Zr2IrCo in R-3m / r2SCAN / unit cell volume (hexagonal axes, Z = 3): 207.7 Å³ / volume per atom: 17.31 Å³
Nb2Co2In in P4/mbm / r2SCAN / unit cell volume (Z = 2): 151.6 Å³
CaCdSi in Cmcm / r2SCAN / unit cell volume: 282.1 Å³ / number of atoms in the cell: 12
Pb3HfNb2O9 in Cmmm / WC / unit cell volume: 404.0 Å³ / number of formula units Z: 2
SrCaF4 in Cmcm / r2SCAN / unit cell volume: 426.4 Å³ / number of formula units Z: 4
beta-dimolybdenum nitride / r2SCAN / unit cell volume (Z = 4): 143.5 Å³ / volume per atom: 11.96 Å³
rock-salt lead(II) telluride in Fm-3m / LDA / unit cell volume: 256.6 Å³ / number of formula units Z: 4 / volume per atom: 32.08 Å³
SrBe2N2 in P-3m1 / r2SCAN / unit cell volume (Z = 1): 51.05 Å³
Pb3Si3P8 in P-6 / PBEsol / unit cell volume: 357.2 Å³ / number of formula units Z: 1
BaMn2P2 in I4/mmm / RPBE / unit cell volume (Z = 2): 211.2 Å³
ZrNi6Al in P4/mmm / MACE-MPA-0 (machine-learned potential) / unit cell volume: 98.53 Å³ / number of formula units Z: 1
Cs2HfCl2I4 in C2/m / LDA / unit cell volume (18 atoms): 634.3 Å³
MgCdSe2 in I-42d / PET-OMAD-S (machine-learned potential) / unit cell volume: 434.0 Å³ / number of atoms in the cell: 16
CaIn2PbBr6 in R3 / PBEsol / unit cell volume (hexagonal axes): 1065 Å³ / number of formula units Z: 3
Ru2Ir in P-3m1 / r2SCAN / unit cell volume (6 atoms): 82.83 Å³
Sn3Bi2Sb6 in R-3m / r2SCAN+rVV10 / unit cell volume (hexagonal axes): 1013 Å³ / number of formula units Z: 3
SrAg2As2 in P4/nmm / PBEsol / unit cell volume (Z = 2): 215.1 Å³ / volume per atom: 21.51 Å³
Cs2CdGe3Se8 in P212121 / r2SCAN / unit cell volume: 1848 Å³ / number of formula units Z: 4 / volume per atom: 33.00 Å³
AgMnInS3 in P1 / N12 / unit cell volume: 133.8 Å³ / number of formula units Z: 1
Sc2PSb in P4/mmm / MACE-MPA-0 (machine-learned potential) / unit cell volume: 89.22 Å³ / number of atoms in the cell: 4
ScZrCu2Ga2 in P-6m2 / r2SCAN / unit cell volume (Z = 1): 99.07 Å³
FeRh7 in I4/mmm / HSEsol (remark: doubtful) / unit cell volume: 210.8 Å³ / number of atoms in the cell: 16
cubic CsO4Cl / PBE+D3(BJ) / unit cell volume (24 atoms): 501.2 Å³
Hg3Sb in Fm-3m / PBE / unit cell volume: 419.2 Å³ / number of atoms in the cell: 16
Pb2VO2(SeO3)2Cl in P21 / HSEsol / unit cell volume: 432.3 Å³ / number of formula units Z: 2 / volume per atom: 15.44 Å³
Hf3S2Se2Te2 in C2/m / rVV10 / unit cell volume (18 atoms): 491.8 Å³
ZnCdCr4S8 in F-43m / PBE / unit cell volume (56 atoms): 1055 Å³
ThIrIn5 in P4/mmm / r2SCAN / unit cell volume (7 atoms): 167.2 Å³ / volume per atom: 23.89 Å³
MnIn2O4 in Fd-3m / r2SCAN+U / unit cell volume (56 atoms): 740.9 Å³
PTaO4 in Cmmm / MACE-MPA-0+D3(BJ) (machine-learned potential) / unit cell volume: 119.8 Å³ / number of formula units Z: 2
MgMnRh2C in P4/mmm / r2SCAN / unit cell volume (Z = 1): 65.25 Å³
TlSbPBr in R3m / CHGNet 0.3.0 (machine-learned potential) / unit cell volume (hexagonal axes, Z = 3): 362.3 Å³